Computed values

crystal & symmetry & functional & result \\
\hline
Ra2UF8 & C2/m & r2SCAN+U & electron occupation of the 6d subshell per uranium atom 1.1; occupied U 6d band centre relative to the VBM -5.39 eV; electron occupation of the 5f subshell per uranium atom 2.6; occupied U 5f band centre relative to the VBM -1.07 eV; electron occupation of the 2p subshell per fluorine atom 5.6; occupied F 2p band centre relative to the VBM -4.05 eV \\
MgCoMnF₆ & No. 163 & r2SCAN+U & electron occupation of the 3d subshell per cobalt atom 7.1; occupied Co 3d band centre relative to the VBM -2.52 eV; electron occupation of the 3d subshell per manganese atom 5.1; occupied Mn 3d band centre relative to the VBM -1.67 eV; electron occupation of the 2p subshell per fluorine atom 5.8; occupied F 2p band centre relative to the VBM -4.36 eV \\
LaYIr₂Ga₄ & No. 38 & DFT-r2SCAN & electron occupation of the 5d subshell per lanthanum atom 2.2; barycentre of the filled part of the La 5d band referenced to the Fermi energy -2.93 eV; electron occupation of the 4f subshell per lanthanum atom 0.2; barycentre of the filled part of the La 4f band referenced to the Fermi energy -1.90 eV; electron occupation of the 4d subshell per yttrium atom 1.9; barycentre of the filled part of the Y 4d band referenced to the Fermi energy -2.78 eV \\
tantalum tetrachloride & No. 12 & r2SCAN+rVV10 & electron occupation of the 5d subshell per tantalum atom 3.5; electron occupation of the 3p subshell per chlorine atom 5.3; occupied Cl 3p band centre relative to the VBM -3.40 eV \\
Er₂Be₂GeO₇ & No. 113 & DFT-r2SCAN & electron occupation of the 2p subshell per oxygen atom 5.0; occupied O 2p band centre relative to the VBM -2.13 eV \\
Y₃AgSnSe₇ & No. 173 & DFT-r2SCAN & electron occupation of the 4d subshell per silver atom 9.8; occupied Ag 4d band centre relative to the VBM -3.68 eV; electron occupation of the 4d subshell per yttrium atom 1.7; electron occupation of the 5s subshell per tin atom 1.3; occupied Sn 5s band centre relative to the VBM -8.01 eV; electron occupation of the 5p subshell per tin atom 2.0 \\
Pd12CuGa3 & P4/mmm & DFT-r2SCAN & electron occupation of the 4d subshell per palladium atom 9.3; barycentre of the filled part of the Pd 4d band referenced to the Fermi energy -2.73 eV; electron occupation of the 3d subshell per copper atom 9.7; barycentre of the filled part of the Cu 3d band referenced to the Fermi energy -2.35 eV; electron occupation of the 4s subshell per gallium atom 1.2; barycentre of the filled part of the Ga 4s band referenced to the Fermi energy -6.67 eV \\
RbRa₂BiO₅ & No. 71 & DFT-r2SCAN & electron occupation of the 4p subshell per rubidium atom 6.0; occupied Rb 4p band centre relative to the VBM -9.85 eV; electron occupation of the 6s subshell per bismuth atom 1.0; occupied Bi 6s band centre relative to the VBM -8.25 eV; electron occupation of the 6p subshell per bismuth atom 1.1; occupied Bi 6p band centre relative to the VBM -3.27 eV \\